DFT results

Task: estimate the r2SCAN result for amorphous Ge0.37Si0.24S0.39 (remark: a learned potential made the glass).
Answer: static relative permittivity 12.806

Task: estimate the r2SCAN result for Hf2CuAl3 (P63/mmc).
Answer: absolute value of the spin moment μS at the Hf site (SOC included) 0.33 μB and net spin moment with SOC 1.16 μB per formula unit

Task: estimate the r2SCAN result for PtCoCuS4 (#74).
Answer: EFG tensor eigenvalue Vzz for Cu 0.41 ×10²¹ V/m², Cu quadrupolar asymmetry parameter ηQ 0.93, magnitude of CQ(Cu) 2.17 MHz, highest NQR transition frequency for Cu 1.23 MHz, EFG tensor eigenvalue Vzz for Co -3.38 ×10²¹ V/m² and Co quadrupolar asymmetry parameter ηQ 0.32

Task: estimate the r2SCAN result for Al4GaIr3La2 (#115).
Answer: elastic constant C11 147 GPa, elastic constant C12 99.3 GPa, elastic constant C13 112 GPa, elastic constant C33 159 GPa, elastic constant C44 40.8 GPa and elastic constant C66 11.3 GPa

Task: estimate the r2SCAN result for Ga2Au2ScLa (#164).
Answer: V/N 21 Å³ per atom

Q: What does r2SCAN give for SnScCuSe3 (#63)?
A: The magnitude of CQ(Sc) is 4.47 MHz, the highest NQR transition frequency for Sc is 0.859 MHz, the EFG tensor eigenvalue Vzz for Sn is -3.56 ×10²¹ V/m² and the Sn quadrupolar asymmetry parameter ηQ is 0.35.

Task: estimate the r2SCAN+rVV10 result for amorphous Si62Zr23B15 oxide (remark: a learned potential made the glass; the cells have voids).
Answer: harmonic cV at 100 K 0.241 J/(g K), harmonic cV at 150 K 0.369 J/(g K), harmonic cV at 200 K 0.475 J/(g K), harmonic cV at 250 K 0.563 J/(g K), harmonic cV at 300 K 0.636 J/(g K) and harmonic cV at 400 K 0.746 J/(g K)

Q: What does r2SCAN+rVV10 give for CdErCsSe3 (#63)?
A: The E(VB) − E(VB−1) is 0.02 eV.

Q: What does r2SCAN give for SnMgPbSe3 (#44)?
A: The lowest zone-center optical phonon frequency (negative if imaginary) is -57.50 cm⁻¹.

Task: estimate the r2SCAN result for Ca2MgSn5 (Pbam).
Answer: CIELAB lightness L* 91, a* 0.00, b* 3 and C* (CIELAB color) 3

Q: What does PET-MAD-S 1.6+D3(BJ) (machine-learned potential) give for Li2KF3 (#71)?
A: The lowest zone-center optical phonon frequency (negative if imaginary) is 137.8 cm⁻¹, the mean κ_lat (T = 300 K) is 4.225 W/(m K) and the average κL at 300 K (isotopically pure) is 4.252 W/(m K).

Task: estimate the r2SCAN+rVV10 result for LaAsSe (P21/m).
Answer: E_form -1.8 eV atom⁻¹

Q: What does PBEsol give for InZnSc (#216) (remark: doubtful)?
A: The intrinsic resistivity at 300 K is 31 μΩ cm.

Q: What does the study of adsorption in HSE06 (starting from r2SCAN's structures) give for a (001) slab of scheelite zirconium germanate?
A: The HSE06 adsorption energy of H is 0.76 eV.

Task: estimate the r2SCAN result for FeLiF6 (#148).
Answer: E_form -2.3 eV atom⁻¹

Q: What does r2SCAN give for Y6Au2C (P21/c)?
A: The EFG tensor eigenvalue Vzz for C is 0.15 ×10²¹ V/m² and the C quadrupolar asymmetry parameter ηQ is 0.44.